When MgRhPt$_{2}$B [P4/mmm] is calculated with DFT (r2SCAN), the absorption of a small sphere in water (400 to 700 nm) is 15 μm²/μm³ and the absorption of a small sphere in water (700 to 1350 nm) is 3.1 μm²/μm³.
We ran DFT (r2SCAN) on SrMg$_{11}$ [I4$_{1}$/amd] and found that its absorption of a small sphere in water (400 to 700 nm) is 8.3 μm²/μm³ and its absorption of a small sphere in water (700 to 1350 nm) is 1.9 μm²/μm³.
When Sr$_{2}$PtIn$_{6}$ [P$\bar{3}$m1] is calculated with DFT (r2SCAN), the absorption of a small sphere in water (400 to 700 nm) is 20 μm²/μm³ and the absorption of a small sphere in water (700 to 1350 nm) is 3.5 μm²/μm³.
When Ca$_{2}$Pt$_{7}$ [R$\bar{3}$m] is calculated with DFT (r2SCAN), the absorption of a small sphere in water (400 to 700 nm) is 17 μm²/μm³ and the absorption of a small sphere in water (700 to 1350 nm) is 3.9 μm²/μm³.
We ran DFT (r2SCAN) on CoNiGa$_{2}$ [P4/mmm] and found that its absorption of a small sphere in water (400 to 700 nm) is 19 μm²/μm³ and its absorption of a small sphere in water (700 to 1350 nm) is 9.2 μm²/μm³.
When Sr3Mg4In2 [C2/m] is calculated with DFT (r2SCAN), the absorption of a small sphere in water (400 to 700 nm) is 27 μm²/μm³ and the absorption of a small sphere in water (700 to 1350 nm) is 5.2 μm²/μm³.
We ran DFT (r2SCAN) on Pd4CuAl [C2/m] and found that its absorption of a small sphere in water (400 to 700 nm) is 21 μm²/μm³ and its absorption of a small sphere in water (700 to 1350 nm) is 5.0 μm²/μm³.
When Mg$_{2}$Ir$_{3}$Zn$_{6}$ [C2/m] is calculated with DFT (r2SCAN), the absorption of a small sphere in water (400 to 700 nm) is 16 μm²/μm³ and the absorption of a small sphere in water (700 to 1350 nm) is 6.3 μm²/μm³.